TlCdPr (P6$_{3}$/mmc) | DFT (r2SCAN) | praseodymium 5d density of states at the Fermi energy per eV per praseodymium atom 0.92 | cadmium 4d density of states at the Fermi energy per eV per cadmium atom 0.016 | thallium 6s density of states at the Fermi energy per eV per thallium atom 0.011 | thallium 6p density of states at the Fermi energy per eV per thallium atom 0.43
In$_{2}$AsSe (R$\bar{3}$m) | DFT (r2SCAN) | indium 5s density of states at the Fermi energy per eV per indium atom 0.15 | indium 5p density of states at the Fermi energy per eV per indium atom 0.094 | arsenic 4s density of states at the Fermi energy per eV per arsenic atom 0.012 | arsenic 4p density of states at the Fermi energy per eV per arsenic atom 0.14 | selenium 4p density of states at the Fermi energy per eV per selenium atom 0.099
ScMn2Sn2 (I4/mmm) | DFT (r2SCAN) | scandium 3d density of states at the Fermi energy per eV per scandium atom 0.65 | manganese 3d density of states at the Fermi energy per eV per manganese atom 0.60 | tin 5s density of states at the Fermi energy per eV per tin atom 0.016 | tin 5p density of states at the Fermi energy per eV per tin atom 0.13
FeCuSb4 (P2/m) | DFT (r2SCAN) | iron 3d density of states at the Fermi energy per eV per iron atom 0.76 | copper 3d density of states at the Fermi energy per eV per copper atom 0.14 | antimony 5s density of states at the Fermi energy per eV per antimony atom 0.042 | antimony 5p density of states at the Fermi energy per eV per antimony atom 0.34
AlRuNiMn (F$\bar{4}$3m) | DFT (r2SCAN) | manganese 3d density of states at the Fermi energy per eV per manganese atom 0.32 | nickel 3d density of states at the Fermi energy per eV per nickel atom 0.11 | ruthenium 4d density of states at the Fermi energy per eV per ruthenium atom 0.41 | aluminum 3p density of states at the Fermi energy per eV per aluminum atom 0.069
La$_{6}$GeSe$_{5}$ (C2/m) | r²SCAN+rVV10 | lanthanum 5d density of states at the Fermi energy per eV per lanthanum atom 0.64 | lanthanum 4f density of states at the Fermi energy per eV per lanthanum atom 0.14 | germanium 4s density of states at the Fermi energy per eV per germanium atom 0.001 | germanium 4p density of states at the Fermi energy per eV per germanium atom 0.13 | selenium 4p density of states at the Fermi energy per eV per selenium atom 0.055
rutile OsO$_{2}$ | DFT (r2SCAN) | osmium 5d density of states at the Fermi energy per eV per osmium atom 0.75 | oxygen 2p density of states at the Fermi energy per eV per oxygen atom 0.14
Sc$_{4}$BiTeSe$_{2}$ (P2/m) | DFT (r2SCAN) | bismuth 6s density of states at the Fermi energy per eV per bismuth atom 0.005 | bismuth 6p density of states at the Fermi energy per eV per bismuth atom 0.11 | scandium 3d density of states at the Fermi energy per eV per scandium atom 0.90 | tellurium 5s density of states at the Fermi energy per eV per tellurium atom 0.005 | tellurium 5p density of states at the Fermi energy per eV per tellurium atom 0.063 | selenium 4p density of states at the Fermi energy per eV per selenium atom 0.037
Ru$_{7}$Zr$_{4}$Ge$_{6}$ (Im$\bar{3}$m) | DFT (r2SCAN) | zirconium 4d density of states at the Fermi energy per eV per zirconium atom 0.15 | ruthenium 4d density of states at the Fermi energy per eV per ruthenium atom 0.32 | germanium 4s density of states at the Fermi energy per eV per germanium atom 0.001 | germanium 4p density of states at the Fermi energy per eV per germanium atom 0.15
LaZn2Al2 (P4/nmm) | DFT (r2SCAN) | lanthanum 5d density of states at the Fermi energy per eV per lanthanum atom 0.64 | lanthanum 4f density of states at the Fermi energy per eV per lanthanum atom 0.067 | zinc 3d density of states at the Fermi energy per eV per zinc atom 0.012 | aluminum 3p density of states at the Fermi energy per eV per aluminum atom 0.27
Ag$_{16}$Ca$_{6}$P (Im$\bar{3}$m) | DFT (r2SCAN) | calcium 3d density of states at the Fermi energy per eV per calcium atom 0.37 | silver 4d density of states at the Fermi energy per eV per silver atom 0.040 | phosphorus 3p density of states at the Fermi energy per eV per phosphorus atom 0.20
InSc$_{3}$S (Pnma) | DFT (r2SCAN) | scandium 3d density of states at the Fermi energy per eV per scandium atom 0.86 | indium 5s density of states at the Fermi energy per eV per indium atom 0.009 | indium 5p density of states at the Fermi energy per eV per indium atom 0.16 | sulfur 3p density of states at the Fermi energy per eV per sulfur atom 0.035
RuPdAl2 (P4/mmm) | DFT (r2SCAN) | ruthenium 4d density of states at the Fermi energy per eV per ruthenium atom 0.20 | palladium 4d density of states at the Fermi energy per eV per palladium atom 0.15 | aluminum 3p density of states at the Fermi energy per eV per aluminum atom 0.15
Hf4C2BiSe (P-6m2) | DFT (r2SCAN) | hafnium 5d density of states at the Fermi energy per eV per hafnium atom 0.37 | carbon 2p density of states at the Fermi energy per eV per carbon atom 0.052 | bismuth 6s density of states at the Fermi energy per eV per bismuth atom 0.018 | bismuth 6p density of states at the Fermi energy per eV per bismuth atom 0.51 | selenium 4p density of states at the Fermi energy per eV per selenium atom 0.031
Bi$_{2}$La$_{5}$O$_{12}$ (C2/m) | DFT (r2SCAN) | lanthanum 5d density of states at the Fermi energy per eV per lanthanum atom 0.021 | lanthanum 4f density of states at the Fermi energy per eV per lanthanum atom 0.013 | bismuth 6s density of states at the Fermi energy per eV per bismuth atom 0.31 | bismuth 6p density of states at the Fermi energy per eV per bismuth atom 0.003 | oxygen 2p density of states at the Fermi energy per eV per oxygen atom 0.11
Ta2Ni3Pt2 (C2/m) | DFT (r2SCAN) | tantalum 5d density of states at the Fermi energy per eV per tantalum atom 0.53 | nickel 3d density of states at the Fermi energy per eV per nickel atom 0.38 | platinum 5d density of states at the Fermi energy per eV per platinum atom 0.18
GaEu$_{3}$Na$_{3}$Sb$_{4}$ (P6$_{3}$mc) | r²SCAN+rVV10 | europium 5d density of states at the Fermi energy per eV per europium atom 0.042 | europium 4f density of states at the Fermi energy per eV per europium atom 0.26 | gallium 4s density of states at the Fermi energy per eV per gallium atom 0.014 | gallium 4p density of states at the Fermi energy per eV per gallium atom 0.004 | antimony 5s density of states at the Fermi energy per eV per antimony atom 0.002 | antimony 5p density of states at the Fermi energy per eV per antimony atom 0.042
Zn$_{6}$IrRu (Pmm2) | DFT (r2SCAN) | ruthenium 4d density of states at the Fermi energy per eV per ruthenium atom 0.70 | iridium 5d density of states at the Fermi energy per eV per iridium atom 0.35 | zinc 3d density of states at the Fermi energy per eV per zinc atom 0.008
CoLa$_{2}$Si$_{3}$ (Fmmm) | DFT (r2SCAN) | lanthanum 5d density of states at the Fermi energy per eV per lanthanum atom 0.57 | lanthanum 4f density of states at the Fermi energy per eV per lanthanum atom 0.045 | cobalt 3d density of states at the Fermi energy per eV per cobalt atom 0.79 | silicon 3p density of states at the Fermi energy per eV per silicon atom 0.12
Sc$_{6}$Sb$_{5}$Te (C2/m) | r²SCAN+rVV10 | scandium 3d density of states at the Fermi energy per eV per scandium atom 0.37 | antimony 5s density of states at the Fermi energy per eV per antimony atom 0.001 | antimony 5p density of states at the Fermi energy per eV per antimony atom 0.062 | tellurium 5s density of states at the Fermi energy per eV per tellurium atom 0.001 | tellurium 5p density of states at the Fermi energy per eV per tellurium atom 0.047
Bi$_{4}$AuPd$_{15}$ (P4/mmm) | DFT (r2SCAN) | palladium 4d density of states at the Fermi energy per eV per palladium atom 0.23 | gold 5d density of states at the Fermi energy per eV per gold atom 0.099 | bismuth 6s density of states at the Fermi energy per eV per bismuth atom 0.030 | bismuth 6p density of states at the Fermi energy per eV per bismuth atom 0.39
Co$_{6}$FeTi$_{5}$ (Immm) | DFT (r2SCAN) | titanium 3d density of states at the Fermi energy per eV per titanium atom 0.70 | iron 3d density of states at the Fermi energy per eV per iron atom 0.30 | cobalt 3d density of states at the Fermi energy per eV per cobalt atom 0.18
In$_{3}$RuY (Pm$\bar{3}$m) | DFT (r2SCAN) | yttrium 4d density of states at the Fermi energy per eV per yttrium atom 0.30 | ruthenium 4d density of states at the Fermi energy per eV per ruthenium atom 0.57 | indium 5s density of states at the Fermi energy per eV per indium atom 0.028 | indium 5p density of states at the Fermi energy per eV per indium atom 0.16
ZrTi2Au (Ama2) | DFT (r2SCAN) | zirconium 4d density of states at the Fermi energy per eV per zirconium atom 0.72 | titanium 3d density of states at the Fermi energy per eV per titanium atom 0.83 | gold 5d density of states at the Fermi energy per eV per gold atom 0.092